First-principles data

r2SCAN with HSE06 band edges gives Li_{Mg} in olivine-type MgAl2S4 (Δμ at the growth limit of lowest defect ΔHf) a formation energy with Fermi level in mid gap of 0.18 eV. r2SCAN with HSE06 band edges predicts that V_{O} in orthorhombic MoO3 in Pna2_1, No. 33 (Wyckoff site 4a, (x, y, z) = (0.25, 0.77, 0.54), atomic chemical potentials minimizing the defect formation energy) (remark: further charges may be stable) has a formation energy with Fermi level in mid gap of -0.92 eV. r2SCAN with HSE06 band edges predicts that P_{N} in cubic Cu3N in Pm-3m, No. 221 (at the chemical potentials of the host's decomposition phases) has a formation energy with Fermi level in mid gap of 2.35 eV. r2SCAN with HSE06 band edges gives V_{O} in monoclinic Ba8In8O19 in Cm, No. 8 (Wyckoff site 4b, x = 0.22, y = 0.11, z = 0.26, growth conditions minimizing the defect formation energy) (remark: further charges may be stable; Its formation energy is below zero at every Fermi level, so either the crystal takes up this defect in bulk, or a competing phase that would limit it isn't listed) a formation energy with Fermi level in mid gap of -0.12 eV. r2SCAN with HSE06 band edges gives interstitial H in In7GeIrO8 in F-43m (in the growth that favours it most) a formation energy with Fermi level in mid gap of -0.07 eV. r2SCAN with HSE06 band edges predicts that Na_{i} in triclinic NaPr(SeO4)2 in P-1, No. 2 (at the chemical potentials of the host's decomposition phases) (remark: further charges may be stable) has a formation energy with Fermi level in mid gap of 0.64 eV. r2SCAN with HSE06 band edges gives Te vacancy in Cu2CdGeTe2S2 in C2 (in the growth that favours it most) (remark: further charges may be stable) a formation energy with Fermi level in mid gap of 1.47 eV. r2SCAN with HSE06 band edges predicts that Ce_{Sr} in orthorhombic perovskite SrHfO3 in Pnma, No. 62 (Δμ at the growth limit of lowest defect ΔHf) (remark: further charges may be stable) has a formation energy with Fermi level in mid gap of -1.58 eV.